Crystal; Space group; Method; Result
tetragonal Co₄BaB₄; #86; r2SCAN; net magnetization 0.23 μB/atom
orthorhombic TaO₂I; #63; r²SCAN+rVV10 shifted to the HSE06 gap; "calculated absorption onset relative to the band gap 0.49 eV; energy at which direct absorption first reaches 10 per micrometre 2.27 eV; absorption coefficient at 589 nm from direct transitions 6.9 per μm; ideal solar cell efficiency η (thickness L = 0.5 μm, direct absorption) 16.6 %"